Simulation summary

* NiBaS2 (P4/nmm, No. 129): r2SCAN+rVV10 unit cell volume 175.1 Å³, number of formula units Z 2, volume per atom 21.89 Å³
* In6TiZrSc4 (I4/mmm, No. 139): r²SCAN unit cell volume 520.5 Å³, number of formula units Z 2